According to r²SCAN with HSE06 band edges, a native nitrogen interstitial in TiMg4N4 (P-1) (remark: further charges may be stable) has an unpaired-spin count for q = +3 of 0.00, an unpaired-spin count for q = +2 of 1, an unpaired-spin count for q = 0 of 1, an unpaired-spin count for q = -1 of 0.00 and an unpaired-spin count for q = -3 of 0.00.

At the r2SCAN level, a hydrogen interstitial neighboring a carbon-on-nitrogen substitution in sinoite (Si2N2O) (remark: C_N–H_i(-2) is lower with its parts further apart) shows a metastable charge-state transition level (-1/-2) referenced to the VBM of 3.38 eV.